First-principles data

Within r²SCAN+U shifted to the HSE06 gap, MgMn2Fe2(PO4)4 (Pm) is found to have a computed onset above band gap of 0.65 eV, an onset of direct absorption at 10 per μm of 3.38 eV, a direct absorption at 589 nm of 0.051 per μm and an efficiency of an ideal solar cell 0.5 μm thick by direct absorption of 10.5 %.
Within r²SCAN+rVV10 shifted to the HSE06 gap, Ba5Sb2OS (P4/mmm) is found to have a computed onset above band gap of 0.03 eV, an onset of direct absorption at 10 per μm of 1.98 eV, a direct absorption at 589 nm of 12 per μm and an efficiency of an ideal solar cell 0.5 μm thick by direct absorption of 30.8 %.
trigonal Cu2Mg2Ba3P4 (P-3m1) was studied in r²SCAN shifted to the HSE06 gap, where its computed onset above band gap equals 0.92 eV, its onset of direct absorption at 10 per μm equals 2.08 eV, its direct absorption at 589 nm equals 11 per μm and its efficiency of an ideal solar cell 0.5 μm thick by direct absorption equals 10.1 %.
tetragonal Bi2Sr2KRb (P4mm) was studied in r²SCAN shifted to the HSE06 gap + SOC, where its computed onset above band gap equals 0.38 eV, its onset of direct absorption at 10 per μm equals 1.92 eV, its direct absorption at 589 nm equals 14 per μm and its efficiency of an ideal solar cell 0.5 μm thick by direct absorption equals 20.5 %.
Within r²SCAN shifted to the HSE06 gap + SOC, trigonal PdLi2I6 (P-31m) is found to have a computed onset above band gap of 0.02 eV, an onset of direct absorption at 10 per μm of 1.19 eV, a direct absorption at 589 nm of 33 per μm and an efficiency of an ideal solar cell 0.5 μm thick by direct absorption of 28.0 %.
monoclinic MnCuRbCl5 (C2/c) was studied in r²SCAN+U+rVV10 shifted to the HSE06 gap, where its computed onset above band gap equals 0.08 eV, its onset of direct absorption at 10 per μm equals 1.33 eV, its direct absorption at 589 nm equals 13 per μm and its efficiency of an ideal solar cell 0.5 μm thick by direct absorption equals 30.6 %.
Within r²SCAN+rVV10 shifted to the HSE06 gap, monoclinic FeKSeS (C2) is found to have a computed onset above band gap of 0.21 eV, an onset of direct absorption at 10 per μm of 2.73 eV, a direct absorption at 589 nm of 0.00 per μm and an efficiency of an ideal solar cell 0.5 μm thick by direct absorption of 13.4 %.
trigonal Eu2SF2 (P-3m1) was studied in r²SCAN shifted to the HSE06 gap, where its computed onset above band gap equals 0.12 eV, its onset of direct absorption at 10 per μm equals 2.41 eV, its direct absorption at 589 nm equals 0.00 per μm and its efficiency of an ideal solar cell 0.5 μm thick by direct absorption equals 15.3 %.
tetragonal InCs2I5 (I4mm) was studied in r²SCAN shifted to the HSE06 gap + SOC, where its computed onset above band gap equals 0.16 eV, its onset of direct absorption at 10 per μm equals 3.08 eV, its direct absorption at 589 nm equals 0.00 per μm and its efficiency of an ideal solar cell 0.5 μm thick by direct absorption equals 14.8 %.
Within r²SCAN+rVV10 shifted to the HSE06 gap, NaLiSnSe2 (C2/m) is found to have a computed onset above band gap of 0.12 eV, an onset of direct absorption at 10 per μm of 2.71 eV, a direct absorption at 589 nm of 1.6 per μm and an efficiency of an ideal solar cell 0.5 μm thick by direct absorption of 22.0 %.
Within r²SCAN+rVV10 shifted to the HSE06 gap, monoclinic UPb3Na2S6 (C2/m) is found to have a computed onset above band gap of 0.24 eV, an onset of direct absorption at 10 per μm of 3.94 eV, a direct absorption at 589 nm of 0.00 per μm and an efficiency of an ideal solar cell 0.5 μm thick by direct absorption of 6.1 %.
monoclinic NpCeLi2S4 (P2/m) was studied in r²SCAN shifted to the HSE06 gap, where its computed onset above band gap equals 0.22 eV, its onset of direct absorption at 10 per μm equals 2.27 eV, its direct absorption at 589 nm equals 2.5 per μm and its efficiency of an ideal solar cell 0.5 μm thick by direct absorption equals 25.1 %.